DFT results

TlBiCl₄ (#15); r²SCAN+rVV10; theoretical energy gap 3.50 eV
Zr₃Ni₄Bi₂Sb₂ (#121), absolute temperature 300 K; DFT-r2SCAN; median mean free path Λ of thermal energy carriers 84 nm; median group velocity vg of the heat carriers 2.4 km/s; median lifetime of the phonons responsible for heat conduction 33 ps
VW₂Si₆ (#71), (010)-oriented surface, 3.9 Å thick film; PET-OMat-S (machine-learned potential); surface formation energy 2.23 J m-2
Sr2ScRh4As3 (P-4m2); DFT-r2SCAN; bare conduction-electron plasma energy Ep 2.71 eV; minimum unscreened plasma energy over polarizations 2.64 eV; lowest bulk plasmon energy 14.77 eV; percentage of solar radiation absorbed by an opaque slab 51 %; fraction of daylight transmitted by a 10-nm-thick film 34 %; hyperbolic bandwidth 0.00 eV
KCuCrSe₃ (#11); DFT-HSE06; theoretical energy gap 0.00 eV
P42/mnm TaO2(100) on Pm-3m Pd3Sn(111); r²SCAN+rVV10; work of separation W_sep 1.37 J m-2; shortest interatomic distance across the interface 2.39 Å; contact potential Vc -0.33 eV
K₂HfTaO₆ (#139); SCAN+rVV10; density of states within about 0.4 eV of the Fermi energy 0.473 states/eV per atom
LaRhGa₄ (#51); DFT-r2SCAN; absorption cross section per particle volume (C_abs/V) for a small sphere immersed in water, 400 to 700 nm 12 μm²/μm³; absorption cross section per particle volume (C_abs/V) for a small sphere immersed in water, 700 to 1350 nm 2.8 μm²/μm³